[a fit to the RPA's screening (on r²SCAN's bands)] mercury cadmium fluoride HgCd2F6 (P-3m1, #164): inverse range of the screening = 1.46 Å⁻¹
[HSE12s] Al5NPAs3 (R3m, #160), 3 GPa: computed band gap = 0.65 eV
[r²SCAN+U] magnesium iron oxide Mg2FeO3 (Cm, #8): elastic constant (C44) = 99.7 GPa, elastic constant (C55) = 105 GPa, elastic constant (C66) = 106 GPa, elastic constant (C15) = 13.2 GPa, elastic constant (C25) = -3.9 GPa, elastic constant (C35) = 8.6 GPa
[r²SCAN] ZnTiNb2O8 (P2): isochoric specific heat at 298 K = 0.529 J/(g K)